Calculations on Nb₅AlSn₂ [I4/mcm] with DFT (r2SCAN) yield an electronic density of states at the Fermi level N(E_F) of 0.57 per eV per atom.

With DFT (r2SCAN), we obtain for MnAu3In [P21/m] an electronic density of states at the Fermi level N(E_F) of 0.26 per eV per atom.

With r2SCAN+U, we obtain for SrFeO3 [C2/m] an electronic density of states at the Fermi level N(E_F) of 0.064 per eV per atom.

Calculations on CaNiAs₂ [P4/nmm] with DFT (r2SCAN) yield an electronic density of states at the Fermi level N(E_F) of 0.52 per eV per atom.

Calculations on Fe₄Ru₈Ga₃Ge [R-3m] with DFT (r2SCAN) yield an electronic density of states at the Fermi level N(E_F) of 0.53 per eV per atom.